Calculated properties

Q: What does AMSET without the carriers' screening of phonons (r2SCAN's bands fitted to HSE06's, with spin-orbit coupling) give for CuCd2GaTe4 (space group I-42m)?
A: The Seebeck coefficient with 10¹⁹ electrons per cm³ at 600 K by AMSET is -147 μV/K, the rate at which polar phonons scatter electrons in the pure crystal at 600 K is 35.9 per ps, the share of polar phonons in the pure crystal's scattering of electrons at 600 K is 93 % and the conductivity with 10¹⁹ electrons per cm³ at 600 K by AMSET is 314 S/cm.

Task: estimate the AMSET without the carriers' screening of phonons (r2SCAN's bands fitted to HSE06's, with spin-orbit coupling) result for TaCu3Po4 (space group P-43m) (temperature: 600, bands: hse06, carriers: electrons, doping: 19).
Answer: Seebeck coefficient with 10¹⁹ electrons per cm³ at 600 K by AMSET -518 μV/K, peak power factor with electrons at 600 K by AMSET 51.3 μW/(cm K²), peak power factor with electrons at 600 K by AMSET along the best axis 51.3 μW/(cm K²), ratio of the best axis's peak power factor with electrons at 600 K by AMSET to the worst axis's at that doping 1.0 and peak figure of merit with electrons at 600 K for an assumed lattice 1.66